Formula; Symmetry; Case; Functional; Mean in-plane tensile surface stress [N/m]
orthorhombic dimolybdenum carbide (0 0 1) surface; -; outermost layer Mo, subsurface C; r²SCAN; 2.8
stannite-type silver zinc tin sulfide (0 0 1) surface; -; outermost layer a half-occupied layer of Ag, subsurface 2 S; r²SCAN; -0.4
tetragonal LaRu2As2 (0 0 1) surface; I4/mmm, no. 139; outermost layer a half-occupied layer of La, subsurface As; r²SCAN; 0.7
rhombohedral cadmium sulphide (CdS); R3m, no. 160; (11-20)-oriented surface, outermost layer CdS, subsurface CdS; r2SCAN+rVV10; 0.2
trigonal LaZrNi2Ge2 (10-11) surface; P-3m1, no. 164; outermost layer a half-occupied layer of Zr, subsurface Ni; r²SCAN; -0.1
tetragonal Ti3P (1 0 0) surface; P42/n, no. 86; outermost layer Ti, subsurface P and Ti; r²SCAN; 1.3
orthorhombic silicon disulfide (1 0 0) surface; Ibam, no. 72; outermost layer S, subsurface Si; r2SCAN+rVV10; 0.0
orthorhombic Ba3Ag4Bi4 (0 0 1) surface; Immm, no. 71; outermost layer a half-occupied layer of BaBi2, subsurface Ba; r2SCAN+rVV10; 0.8
orthorhombic BiInTe (0 0 1) surface; Pnma, no. 62; outermost layer Te, subsurface Bi, In and Te; r2SCAN+rVV10; 0.2
Ca2ScMoO6; P21/c; (10-1) surface, ending in O over O and O; r2SCAN+U; 2.2
tetragonal Sc2IrO6 (0 0 1) surface; P42/mnm, no. 136; outermost layer Sc, subsurface 2 O; r²SCAN; 1.2
orthorhombic BaAu2SiSe4 (0 0 1) surface; I222, no. 23; outermost layer Au, subsurface 2 Se; r2SCAN+rVV10; 1.0